Q: What does TM give for AlCu2Au (space group P2_1/m) (remark: doubtful: it includes the strain energy of another functional's geometry)?
A: The total energy with respect to the P4/mmm structure is 31.95 meV/atom.

Task: estimate the r²SCAN result for Ru4NiAl5 (space group C2/m).
Answer: lowest ω_opt(Γ) (< 0 if imaginary) 147.0 cm^-1